We ran r²SCAN+rVV10 on orthorhombic Ag2NaRbBr4 (I222, #23) and found that its formation energy from the elements is -1.11 eV per atom.
When monoclinic SnHfCa2O6 (P2_1/c, #14) is calculated with DFT-HSE06, the calculated bandgap energy is 6.12 eV.
When trigonal IrMgBaO6 (P312, #149) is calculated with DFT-r2SCAN, the average electron effective mass is 6.10 mₑ.
When tetragonal AlMoHf2 (P4/mmm, #123) is calculated with DFT-r2SCAN, the position of the reflectivity dip is 630 nm and the R_min at the reflectivity dip is 46 %.
We ran r²SCAN+U on monoclinic NiCO4 (P2_1, #4) and found that its nickel 3d occupation number per atom is 8.2, its band center ε_3d − E_VBM of occupied Ni states is -2.83 eV, its carbon 2p occupation number per atom is 1.4, its band center ε_2p − E_VBM of occupied C states is -6.44 eV, its oxygen 2p occupation number per atom is 4.6 and its band center ε_2p − E_VBM of occupied O states is -3.99 eV.
When hexagonal Sn3Mg6Ca2 (P-62m, #189) is calculated with DFT-r2SCAN, the Vzz at the Ca nucleus is -0.31 ×10²¹ V/m², the asymmetry parameter η of the Ca EFG tensor is 0.00, the modulus of the calcium nuclear quadrupole coupling e²Qq/h is 0.310 MHz, the Ca NQR frequency ν_NQR (highest line) is 0.066 MHz, the Vzz at the Sn nucleus is 6.35 ×10²¹ V/m² and the asymmetry parameter η of the Sn EFG tensor is 0.59.
When P6/mmm LaGa2(10-12) on Fd-3m Ge(100) is calculated with r²SCAN+rVV10, the d_min (film–substrate) is 2.48 Å and the interface dipole is -1.67 eV.
When monolayer WS2 on Au(100) is calculated with r²SCAN+rVV10, the ideal work of separation (unrelaxed) is 0.654 J/m², the vertical separation dz at the interface is 2.781 Å, the WF of the contact is 5.188 eV and the VL shift on addition of the two-dimensional layer is -0.492 eV.
We ran r²SCAN+rVV10 on trigonal silicon monotelluride (SiTe) (P-3m1, #164) and found that its total magnetic moment per atom is 0.00 μ_B/atom.
When Bi2CdGeO6 (Pbcn) (at 300 K) is calculated with DFT-r2SCAN, the 50% thermal conductivity accumulation frequency at 100 nm grain size is 56 cm^-1 and the 90% thermal conductivity accumulation frequency at 100 nm grain size is 456 cm^-1.
We ran DFT-r2SCAN on monoclinic Sn5Ni2La4 (C2/m, #12) and found that its G is 36.4 GPa, its modulus of elasticity is 92.5 GPa, its Poisson ratio is 0.27, its mass density is 7.29 g/cm3, its bulk modulus (K) is 67.2 GPa and its universal anisotropy index A^U is 0.37.
When the (110) surface of Bi2O2(SO4) (C2/c) (ending in O (out of 5 O) over O (out of OS), S (out of OS), 4 O (out of 5 O) and Bi, from the bulk band edges) is calculated with DFT-r2SCAN, the surface electron affinity is 4.40 eV.